{"compound": "Zr2Mn", "space_group": "P-3m1", "method": "DFT (r2SCAN)", "⟨V_Bader⟩(Zr) [Å3]": 19.6, "⟨V_Bader⟩(Mn) [Å3]": 21.7}
{"compound": "VB", "space_group": "#141", "method": "DFT (r2SCAN)", "⟨V_Bader⟩(V) [Å3]": 8.9, "⟨V_Bader⟩(B) [Å3]": 9.0}
{"compound": "Ba2Pt3Sn4Ge", "space_group": "P-4m2", "method": "DFT (r2SCAN)", "⟨V_Bader⟩(Ba) [Å3]": 25.9, "⟨V_Bader⟩(Pt) [Å3]": 27.8, "⟨V_Bader⟩(Sn) [Å3]": 22.3, "⟨V_Bader⟩(Ge) [Å3]": 23.1}
{"compound": "BaMgSnS4", "space_group": "Fdd2", "method": "r²SCAN+rVV10", "⟨V_Bader⟩(Ba) [Å3]": 26.9, "⟨V_Bader⟩(Mg) [Å3]": 6.5, "⟨V_Bader⟩(Sn) [Å3]": 18.0, "⟨V_Bader⟩(S) [Å3]": 34.2}
{"compound": "La2RhIrSn4", "space_group": "Amm2", "method": "DFT (r2SCAN)", "⟨V_Bader⟩(La) [Å3]": 24.1, "⟨V_Bader⟩(Rh) [Å3]": 22.9, "⟨V_Bader⟩(Ir) [Å3]": 26.1, "⟨V_Bader⟩(Sn) [Å3]": 25.7}
{"compound": "FeNi12Al3", "space_group": "#123", "method": "DFT (r2SCAN)", "⟨V_Bader⟩(Fe) [Å3]": 10.0, "⟨V_Bader⟩(Ni) [Å3]": 12.5, "⟨V_Bader⟩(Al) [Å3]": 5.0}
{"compound": "ScMnPdPt", "space_group": "#216", "method": "DFT (r2SCAN)", "⟨V_Bader⟩(Sc) [Å3]": 9.8, "⟨V_Bader⟩(Mn) [Å3]": 11.9, "⟨V_Bader⟩(Pd) [Å3]": 19.8, "⟨V_Bader⟩(Pt) [Å3]": 23.9}
{"compound": "Sr3CaMg3", "space_group": "#65", "method": "DFT (r2SCAN)", "⟨V_Bader⟩(Sr) [Å3]": 29.9, "⟨V_Bader⟩(Ca) [Å3]": 23.5, "⟨V_Bader⟩(Mg) [Å3]": 54.5}
{"compound": "Cu2AuGe4", "space_group": "#12", "method": "DFT (r2SCAN)", "⟨V_Bader⟩(Cu) [Å3]": 12.8, "⟨V_Bader⟩(Au) [Å3]": 22.1, "⟨V_Bader⟩(Ge) [Å3]": 18.0}
{"compound": "(NH4)2Cd3(SO4)3(OH)2·2H2O", "space_group": "#36", "method": "r²SCAN+rVV10", "⟨V_Bader⟩(N) [Å3]": 14.6, "⟨V_Bader⟩(H) [Å3]": 2.4, "⟨V_Bader⟩(Cd) [Å3]": 14.4, "⟨V_Bader⟩(S) [Å3]": 3.5, "⟨V_Bader⟩(O) [Å3]": 15.6}
{"compound": "YPtAl4Ge2", "space_group": "#166", "method": "DFT (r2SCAN)", "⟨V_Bader⟩(Y) [Å3]": 16.4, "⟨V_Bader⟩(Pt) [Å3]": 39.7, "⟨V_Bader⟩(Al) [Å3]": 7.6, "⟨V_Bader⟩(Ge) [Å3]": 34.5}
{"compound": "LaIrPdGe2", "space_group": "#129", "method": "DFT (r2SCAN)", "⟨V_Bader⟩(La) [Å3]": 20.9, "⟨V_Bader⟩(Ir) [Å3]": 23.0, "⟨V_Bader⟩(Pd) [Å3]": 19.8, "⟨V_Bader⟩(Ge) [Å3]": 16.1}
{"compound": "EuB2O4", "space_group": "#60", "method": "DFT (r2SCAN)", "⟨V_Bader⟩(Eu) [Å3]": 18.4, "⟨V_Bader⟩(B) [Å3]": 1.6, "⟨V_Bader⟩(O) [Å3]": 15.9}
{"compound": "YMg30CoO32", "space_group": "#123", "method": "r²SCAN+U", "⟨V_Bader⟩(Y) [Å3]": 11.0, "⟨V_Bader⟩(Mg) [Å3]": 4.5, "⟨V_Bader⟩(Co) [Å3]": 11.0, "⟨V_Bader⟩(O) [Å3]": 14.2}
{"compound": "Sr6RhCu", "space_group": "#163", "method": "DFT (r2SCAN)", "⟨V_Bader⟩(Sr) [Å3]": 35.6, "⟨V_Bader⟩(Rh) [Å3]": 68.0, "⟨V_Bader⟩(Cu) [Å3]": 60.7}
{"compound": "Ba3AlN3", "space_group": "#14", "method": "DFT (r2SCAN)", "⟨V_Bader⟩(Ba) [Å3]": 25.1, "⟨V_Bader⟩(Al) [Å3]": 4.3, "⟨V_Bader⟩(N) [Å3]": 19.4}
{"compound": "layered perovskite Sr2IrO4", "method": "DFT (r2SCAN)", "⟨V_Bader⟩(Sr) [Å3]": 16.4, "⟨V_Bader⟩(Ir) [Å3]": 11.8, "⟨V_Bader⟩(O) [Å3]": 13.1}
{"compound": "La3BiTe6", "space_group": "#36", "method": "r²SCAN+rVV10", "⟨V_Bader⟩(La) [Å3]": 23.9, "⟨V_Bader⟩(Bi) [Å3]": 31.5, "⟨V_Bader⟩(Te) [Å3]": 44.6}
{"compound": "Ca12Bi4PN3", "space_group": "#229", "method": "r²SCAN+rVV10", "⟨V_Bader⟩(Ca) [Å3]": 14.8, "⟨V_Bader⟩(Bi) [Å3]": 56.4, "⟨V_Bader⟩(P) [Å3]": 32.9, "⟨V_Bader⟩(N) [Å3]": 20.8}
{"compound": "RbVOF4", "space_group": "#14", "method": "DFT (r2SCAN)", "⟨V_Bader⟩(Rb) [Å3]": 25.7, "⟨V_Bader⟩(V) [Å3]": 6.3, "⟨V_Bader⟩(O) [Å3]": 17.8, "⟨V_Bader⟩(F) [Å3]": 14.7}
{"compound": "TlGeBr3", "space_group": "#62", "method": "r²SCAN+rVV10", "⟨V_Bader⟩(Tl) [Å3]": 30.0, "⟨V_Bader⟩(Ge) [Å3]": 18.1, "⟨V_Bader⟩(Br) [Å3]": 33.4}
{"compound": "Cs2PdI6", "space_group": "I4/mmm", "method": "r²SCAN+rVV10", "⟨V_Bader⟩(Cs) [Å3]": 39.2, "⟨V_Bader⟩(Pd) [Å3]": 18.1, "⟨V_Bader⟩(I) [Å3]": 44.2}
{"compound": "Y2Pd3Ge4", "space_group": "Cmce", "method": "DFT (r2SCAN)", "⟨V_Bader⟩(Y) [Å3]": 15.5, "⟨V_Bader⟩(Pd) [Å3]": 18.9, "⟨V_Bader⟩(Ge) [Å3]": 18.6}
{"compound": "LaMgIn", "space_group": "#74", "method": "DFT (r2SCAN)", "⟨V_Bader⟩(La) [Å3]": 27.6, "⟨V_Bader⟩(Mg) [Å3]": 12.1, "⟨V_Bader⟩(In) [Å3]": 39.4}